Simulation summary

Compound; Symmetry; Case; Theory; WF [eV]
Pt7Zn12; Pbam; (010) surface, ending in PtZn over Zn; r2SCAN meta-GGA; 4.58